Computed values

Within r2SCAN+rVV10, C7H6BFO2 (P-1) is found to have a principal EFG component Vzz at the B site of 2.84 ×10²¹ V/m², an EFG asymmetry parameter η at the B site of 0.59, an abs(CQ) for B of 2.79 MHz, a highest B NQR frequency of 1.47 MHz, a principal EFG component Vzz at the F site of 27.1 ×10²¹ V/m² and an EFG asymmetry parameter η at the F site of 0.19.
TlBaNbSe4 (P2_1/m) was studied in r2SCAN+rVV10, where its Se 4p orbital occupancy per atom equals 4.6 and its band center ε_4p − E_VBM of occupied Se states equals -1.59 eV.
ordered Hg0.2Cd0.8S (R3m) (temp. 300 K) was studied in r2SCAN+rVV10, where its cutoff frequency for 50% of the phonon heat transport equals 52 cm-1 and its cutoff frequency for 90% of the phonon heat transport equals 117 cm-1.
CsGaCrF6 (Imma) was studied in r2SCAN+U, where its net magnetic moment μ equals 0.4 Bohr magnetons per atom.
Within r2SCAN with HSE06 band edges, Be on Si's site in BaBe2Si2O7 (Pmn21) (in the growth that favours it most) (remark: further charges may be stable) is found to have a defect formation energy at the valence band maximum (q = 0) of 3.00 eV, a defect formation energy at the valence band maximum (q = -1) of 5.19 eV and a defect formation energy at the valence band maximum (q = -2) of 8.12 eV.
Ba2NbO3N (Cmcm) was studied in r²SCAN, where its energy separation between the two highest valence bands equals 0.76 eV.
Within HSE, Ta8In (I4/mmm) is found to have a volume of 18 Å^3/atom.
RbCaAlS3 (Cmcm) was studied in r2SCAN+rVV10, where its electron density-of-states effective mass equals 0.66 m_e, its Nc at room temperature equals 1.4e+19 cm^-3, its splitting between the lowest and second-lowest conduction bands equals 0.07 eV, its hole eff. mass equals 1.2 m_e, its hole density-of-states effective mass equals 3.2 m_e and its effective density of states at the valence band edge at room temperature equals 1.4e+20 cm^-3.